First-principles data

PBEsol predicts that SrAg5 (No. 216) has a cell volume (24 atoms) of 481.3 Å³.
PET-MAD-S 1.6 (machine-learned potential) gives Y4As3Sb (No. 65) a unit cell volume of 414.5 Å³ and a number of formula units Z of 2.
PBEsol predicts that VCrRu10 (No. 1) has a conventional cell volume (Z = 1) of 157.7 Å³ and a volume per atom of 13.14 Å³.
r2SCAN gives Cs2AgYBr6 (No. 225) a unit cell volume (40 atoms) of 1427 Å³.
PBE predicts that TlNaI2 (No. 123) has a unit-cell volume (Z = 1) of 147.9 Å³ and a volume per atom of 36.99 Å³.
MACE-MPA-0 (machine-learned potential) gives NbMoCo2Si2 (No. 31) a cell volume V of 155.0 Å³ and a number of formula units Z of 2.
PET-OMAD-S (machine-learned potential) predicts that RuPt2 (No. 139) has a conventional cell volume (Z = 2) of 88.32 Å³ and a volume per atom of 14.72 Å³.
WC predicts that ordered Mg0.5Zn0.5O (No. 166) has a volume of the conventional unit cell (hexagonal axes) of 115.3 Å³, a number of atoms in the cell of 12 and a volume per atom of 9.605 Å³.